Simulation summary

At the r2SCAN+rVV10 level, La6BiP2S3 (C2/m) shows a formation energy of -2.04 eV/atom.
At the r2SCAN meta-GGA level, the neutral Ti vacancy (V<sub>Ti</sub>) in Ti<sub>3</sub>SiN (Cmcm) (Ti-rich chemical potential, lattice site 4c, frac. coords. [0, 0.05, 0.25]) shows a unrelaxed formation energy of 4.07 eV and a change of net moment of 0.0 μB.
According to r2SCAN+rVV10, Se-S-Ge glass (24 at.% S and 23 at.% Ge, balance Se) (remark: a learned potential made the glass) has a density of 3.68 g/cm³.
At the r2SCAN with HSE06 band edges level, S on Hg's site in Ag2HgSiS4 (I-42m) (remark: further charges may be stable) shows an emission width at 300 K (hole capture at charge -2) of 0.27 eV.
According to r2SCAN meta-GGA, Co<sub>21</sub>Mn<sub>2</sub>B<sub>6</sub> (Fm-3m) (+0.75% biaxial strain parallel to (001)) (remark: doubtful) has a volume of 9.8 Å³/atom.
At the r2SCAN with spin–orbit coupling level, Sn<sub>2</sub>ZnCdSb<sub>4</sub> (I-4) (remark: The undoped crystal's own electrons and holes change the coefficient by 10 μV/K or more up to 10¹⁹ per cm³ at 300 K, up to 10¹⁹ at 600 K and up to 10²⁰ at 900 K, and the second set's often at heavier doping and lower temperature too. Those values, of which some even have their sign reversed, hang on the gap, and on giving electrons and holes the same relaxation time. r2SCAN usually makes a gap too narrow) shows a undoped Seebeck coefficient (a, 300 K) of -94 μV/K, a undoped Seebeck coefficient (a, 600 K) of -102 μV/K, a undoped Seebeck coefficient (a, 900 K) of -98 μV/K, a undoped Seebeck coefficient (c, 300 K) of -83 μV/K, a undoped Seebeck coefficient (c, 600 K) of -76 μV/K and a undoped Seebeck coefficient (c, 900 K) of -64 μV/K.
According to r2SCAN meta-GGA, Ir<sub>2</sub>Ba<sub>3</sub>O<sub>7</sub> (I4/mmm) has a mean Bader charge (Ba) of 1.57 e, a mean Bader charge (Ir) of 1.76 e and a mean Bader charge (O) of -1.17 e.
According to r2SCAN shifted to the HSE06 gap, BaCl2F8 (I-4) has a refractive index at 589 nm (across c) of 1.80 and a refractive index at 589 nm (along c) of 1.57.
According to r2SCAN with spin–orbit coupling, free holes in SrTe<sub>3</sub>O<sub>8</sub> (P4<sub>2</sub>/m) has a Seebeck coefficient at 900 K (doping 1e+18 per cm³) of 752 μV/K, a Seebeck coefficient at 900 K (doping 1e+19 per cm³) of 553 μV/K, a Seebeck coefficient at 900 K (doping 1e+20 per cm³) of 355 μV/K and a Seebeck coefficient at 900 K (doping 1e+21 per cm³) of 162 μV/K.
According to r2SCAN+rVV10, 2H-NbSe2 (P63/mmc) has a mean phonon frequency (Nb) of 196 cm-1 and a mean phonon frequency (Se) of 167 cm-1.
According to r2SCAN meta-GGA, Au<sub>4</sub>YSb (F-43m) has a field gradient Vzz (Y) of 0.00 ×10²¹ V/m² and a field gradient Vzz (Sb) of 0.00 ×10²¹ V/m².
At the HSE06@PBE level, ordered Ga<sub>0.375</sub>Al<sub>0.625</sub>As (Cm) (ordered, space group Cm, 50% unlike pairs) shows a calculated band gap of 1.80 eV.